compound & space group & case & method & remark & result \\
\hline
Co$_{5}$NiSn$_{6}$ & Cmmm, orthorhombic & cell parameters taken from Co$_{5}$NiAl$_{6}$ & PBEsol+DMFT & - & max. long-lived d moment (PM state) 0.133 μB; largest instantaneous d-electron local moment 1.209 μB; quasiparticle mass renormalization 1.243 \\
Fr2PtH4 & I4/mmm & - & PBEsol & doubtful & reciprocal of the direction-averaged inverse hole effective mass 4.727 m₀ \\
orthorhombic ScGe(010)/orthorhombic CaTiO$_{3}$(010) stack & - & - & r2SCAN+rVV10 & this method failed a lab check: work of separation & interface separation energy 2.73 J m-2 \\
Ga$_{2}$PoSe$_{2}$ & I4$_{1}$md, tetragonal & - & HSE06 & - & calculated direct band gap 2.26 eV; calculated electronic band gap E$_{g}$ with SOC included 1.71 eV; calculated smallest same-k valence-to-conduction gap with SOC 1.75 eV \\
Fr$_{2}$MoOI$_{5}$ & I4mm, tetragonal & uniaxial strain ε = -1.5% along [110] & HSE06 & not the ground state & magnetic moment 0.11 μB/atom \\
V6MoAl & Pm-3 & - & r²SCAN & - & D(E$_{F}$) 0.93 per eV per atom \\
Rb$_{2}$P$_{3}$ & Fmmm, orthorhombic & hole carriers & r2SCAN + spin-orbit coupling & The undoped crystal's own electrons and holes change the coefficient by 10 μV/K or more up to 10¹⁸ per cm³ at 900 K, and the second set's often at heavier doping and lower temperature too. Those values hang on the gap, and on giving electrons and holes the same relaxation time. r2SCAN usually makes a gap too narrow. HSE06 gives these bands a gap of 1.35 eV & 600 K Seebeck coefficient when doped to 1e+18 carriers per cubic centimeter 576 μV K⁻¹; 600 K Seebeck coefficient when doped to 1e+19 carriers per cubic centimeter 379 μV K⁻¹; 600 K Seebeck coefficient when doped to 1e+20 carriers per cubic centimeter 194 μV K⁻¹; 600 K Seebeck coefficient when doped to 1e+21 carriers per cubic centimeter 65 μV K⁻¹ \\
C8H10CoN4O6S2 & P-1 & - & r2SCAN+rVV10 & - & frequency of the highest phonon mode 3524 1/cm; maximum ω$_{LO}$(Γ) 3524 1/cm; first moment of the normalized phonon density of states 993 1/cm; Debye temperature Θ$_{D}$ based on the mean phonon frequency ⟨ω⟩ 1906 K; largest phonon band gap 1259 1/cm; vibrational zero-point energy 184.8 meV/atom \\
Hg2GeSiP4 & I-42m & - & r2SCAN+rVV10 & - & magnetic moment 0.00 μB/atom \\
AsP & P2/m, monoclinic & - & r2SCAN+rVV10 & - & rigidity modulus 19.8 GPa; modulus of elasticity 48.2 GPa; ν 0.22; crystallographic density D$_{x}$ 4.00 g cm⁻³; bulk modulus 20.5 GPa; A^U 6.5 \\
Sr$_{2}$ZnSbN & P2$_{1}$/m, monoclinic & - & HSE06 & - & calculated direct band gap 1.51 eV; calculated electronic band gap E$_{g}$ with SOC included 1.00 eV; calculated smallest same-k valence-to-conduction gap with SOC 1.48 eV \\
Sr$_{4}$In$_{5}$Ge$_{2}$ & P2/m, monoclinic & - & r²SCAN & - & rigidity modulus 21.3 GPa; modulus of elasticity 53.7 GPa; ν 0.26; crystallographic density D$_{x}$ 5.26 g cm⁻³; bulk modulus 37.4 GPa; A^U 0.30 \\
WRh$_{4}$Al$_{3}$ & P4/mmm, tetragonal & - & HSE06 & - & average DOS within approximately ±0.2 eV of the Fermi level 0.174 states/eV per atom \\
Sr$_{3}$Cu$_{2}$O$_{4}$ & C2/m, monoclinic & - & r²SCAN & - & crystallographic density D$_{x}$ 4.97 g cm⁻³; energy above the lowest-energy combination of other phases 116 meV/atom; cohesive energy per atom 4.82 eV/atom \\
C10H8O5 & P-1 & - & r2SCAN+rVV10 & - & elastic modulus c$_{24}$ -8.8 GPa; elastic modulus c$_{25}$ -6.0 GPa; elastic modulus c$_{26}$ 13.4 GPa; elastic modulus c$_{34}$ 5.9 GPa; elastic modulus c$_{35}$ -6.0 GPa; elastic modulus c$_{36}$ -5.2 GPa \\
BaSc$_{2}$Ge$_{3}$O$_{10}$ & P2$_{1}$/m, monoclinic & - & r2SCAN shifted to the HSE06 gap & - & threshold energy for direct absorption of 1 per micrometer 5.83 eV; calculated absorption edge offset above E$_{g}$ 0.16 eV; threshold energy for direct absorption of 10 per micrometer 6.49 eV; direct contribution to the absorption coefficient at 589 nm 0.00 per μm; ideal PCE at 0.5 μm absorber thickness (direct transitions only) 0.0 % \\